Calculated properties

We ran r2SCAN on Mg2 Ru2 Si1 (P4/mbm, #127) and found that its distance to the convex hull is 20 meV atom⁻¹, its cohesive energy (E_coh) is 4.49 eV atom⁻¹, its DOS(EF) is 0.57 per eV per atom, its γ_band is 6.75 mJ/(mol K²) and its calculated density is 5.78 g/cm3.
When Au1 Bi1 Se1 (P3m1, #156) is calculated with r2SCAN+rVV10, the distance to the convex hull is 93 meV atom⁻¹, the cohesive energy (E_coh) is 3.17 eV atom⁻¹, the DOS(EF) is 0.28 per eV per atom, the γ_band is 1.98 mJ/(mol K²), the calculated density is 11.14 g/cm3 and the spin-orbit-corrected formation energy per atom is -0.112 eV atom⁻¹.
We ran r2SCAN on Nd1 Ni1 Sb2 (P4/nmm, #129) (remark: 4f levels left out) and found that its distance to the convex hull is 44 meV atom⁻¹, its DOS(EF) is 0.57 per eV per atom, its γ_band is 5.36 mJ/(mol K²), its calculated density is 7.86 g/cm3 and its spin-orbit-corrected formation energy per atom is -0.804 eV atom⁻¹.
We ran r2SCAN on cubic Laves phase NbCo₂ and found that its heat capacity Cv at 50 K is 14.1 J/(mol K), its heat capacity Cv at 100 K is 41.1 J/(mol K), its heat capacity Cv at 200 K is 63.0 J/(mol K), its heat capacity Cv at 298 K is 69.0 J/(mol K), its heat capacity Cv at 600 K is 73.2 J/(mol K) and its heat capacity Cv at 1000 K is 74.4 J/(mol K).
We ran r2SCAN on Ag3 Ca3 Zn2 (Cmcm, #63) and found that its distance to the convex hull is 3 meV atom⁻¹, its cohesive energy (E_coh) is 2.52 eV atom⁻¹, its DOS(EF) is 0.47 per eV per atom, its γ_band is 8.88 mJ/(mol K²) and its calculated density is 5.13 g/cm3.
We ran r2SCAN+rVV10 on B1 Br4 Dy4 I1 (C2/m, #12) (remark: 4f levels left out) and found that its distance to the convex hull is 2 meV atom⁻¹, its DOS(EF) is 0.38 per eV per atom, its γ_band is 9.0 mJ/(mol K²), its calculated density is 6.61 g/cm3 and its spin-orbit-corrected formation energy per atom is -1.576 eV atom⁻¹.
We ran r2SCAN on Ag3 Au2 Y2 (Cmmm, #65) and found that its distance to the convex hull is 83 meV atom⁻¹, its cohesive energy (E_coh) is 3.86 eV atom⁻¹, its DOS(EF) is 0.41 per eV per atom, its γ_band is 6.72 mJ/(mol K²), its calculated density is 9.94 g/cm3 and its spin-orbit-corrected formation energy per atom is -0.490 eV atom⁻¹.
When FeCo (Fd-3m) is calculated with r2SCAN, the heat capacity Cv at 50 K is 5.2 J/(mol K), the heat capacity Cv at 100 K is 22.6 J/(mol K), the heat capacity Cv at 200 K is 40.0 J/(mol K), the heat capacity Cv at 298 K is 45.0 J/(mol K), the heat capacity Cv at 600 K is 48.6 J/(mol K) and the heat capacity Cv at 1000 K is 49.4 J/(mol K).
We ran r2SCAN, harmonic on Sm2Zr2O7 (Fd-3m) and found that its high-to-low edge ratio of the lowest-lying vibrational band gap at the r2SCAN level (1 if no gap opens) is 1.04, its r2SCAN ZPE is 59.6 meV atom⁻¹ and its vib. entropy (298 K, r2SCAN) is 248 J/(mol K).
When Ir1 Sc5 (C2/m, #12) is calculated with r2SCAN, the distance to the convex hull is 86 meV atom⁻¹, the cohesive energy (E_coh) is 4.92 eV atom⁻¹, the DOS(EF) is 0.78 per eV per atom, the γ_band is 11.10 mJ/(mol K²), the calculated density is 5.20 g/cm3 and the spin-orbit-corrected formation energy per atom is -0.375 eV atom⁻¹.
When La8PdIn2 (Immm) is calculated with r2SCAN, the distance to the convex hull is 58 meV atom⁻¹, the cohesive energy (E_coh) is 4.05 eV atom⁻¹, the DOS(EF) is 1.09 per eV per atom, the γ_band is 28.4 mJ/(mol K²) and the calculated density is 6.82 g/cm3.
We ran r2SCAN, quasi-harmonic to first order, at constant pressure, with the electrons' part, if any on Al1 Mo1 O4 (C2/m, #12) and found that its constant-pressure heat capacity Cp at room temperature computed with the r2SCAN functional is 103.8 J/(mol K).
When Co2 N1 Zn2 (P4/mmm, #123) is calculated with PBEsol+DMFT, the γel is 14.330 mJ/(mol K²).
We ran PBEsol+DMFT on Co2 Hf1 Si2 (I4/mmm, #139) and found that its γel is 7.610 mJ/(mol K²).
We ran r2SCAN on Cu1 Mo1 (P4/mmm, #123) and found that its softest optical mode frequency at q = 0 (negative if unstable) is 158.8 1/cm, its linear CTE α_avg (300 K) is 9.258 10⁻⁶/K, its heat-capacity-weighted average of the mode Grüneisen parameters at room temperature is 2.026, its CP(T = 300 K) is 48.66 J/(mol K) and its S(298.15 K) is 63.20 J/(mol K).
We ran r2SCAN on B12 Cl1 Cs3 H12 (R-3m, #166) and found that its heat capacity Cv at 50 K is 101 J/(mol K), its heat capacity Cv at 100 K is 134 J/(mol K), its heat capacity Cv at 200 K is 199 J/(mol K), its heat capacity Cv at 298 K is 297 J/(mol K), its heat capacity Cv at 600 K is 484 J/(mol K) and its heat capacity Cv at 1000 K is 585 J/(mol K).
We ran PBEsol+DMFT on Ge2 Pt3 Si1 Ti3 (P-62m, #189) and found that its γel is 12.294 mJ/(mol K²).
When Ca2 Ni1 Ru1 Si2 (P-4m2, #115) is calculated with r2SCAN, the distance to the convex hull is 23 meV atom⁻¹, the cohesive energy (E_coh) is 4.71 eV atom⁻¹, the DOS(EF) is 0.55 per eV per atom, the γ_band is 7.74 mJ/(mol K²) and the calculated density is 4.32 g/cm3.
We ran r2SCAN on Bi1 O4 Te1 (C2, #5) and found that its heat capacity Cv at 50 K is 26.4 J/(mol K), its heat capacity Cv at 100 K is 55.8 J/(mol K), its heat capacity Cv at 200 K is 96.6 J/(mol K), its heat capacity Cv at 298 K is 118.2 J/(mol K), its heat capacity Cv at 600 K is 139.8 J/(mol K) and its heat capacity Cv at 1000 K is 145.8 J/(mol K).
When CoCrTe4 (P2/m) is calculated with r2SCAN+rVV10, the distance to the convex hull is 54 meV atom⁻¹, the cohesive energy (E_coh) is 3.36 eV atom⁻¹, the DOS(EF) is 0.50 per eV per atom, the γ_band is 7.14 mJ/(mol K²), the calculated density is 7.09 g/cm3 and the spin-orbit-corrected formation energy per atom is -0.237 eV atom⁻¹.
We ran r2SCAN on Co1 Pd1 Zn2 (P4/mmm, #123) and found that its distance to the convex hull is 88 meV atom⁻¹, its cohesive energy (E_coh) is 3.19 eV atom⁻¹, its DOS(EF) is 0.24 per eV per atom, its γ_band is 2.28 mJ/(mol K²) and its calculated density is 9.30 g/cm3.
When glassy Se-Ge-In-Sb (25 at.% Ge, 16 at.% In and 11 at.% Sb, balance Se) is calculated with r2SCAN+rVV10 (remark: a learned potential made the glass), the vibrational contribution to the entropy at room temperature is 5.09 k_B per atom and the zero-point energy per atom is 23.7 meV atom⁻¹.
We ran PBEsol+DMFT on 1T-niobium(IV) sulfide (NbS2) and found that its γel is 5.811 mJ/(mol K²). Measurements on NbS2 (phase not stated) find a Sommerfeld coefficient of 10.71 mJ/(mol K²).
When Co1 Pd3 Se6 (R-3, #148) is calculated with PBEsol+DMFT, the γel is 12.13 mJ/(mol K²).